Within r2SCAN+U+rVV10, Fe2AgTlCl8 in R-3, No. 148 is found to have a ΔE to next VB (same spin) of 0.00 eV.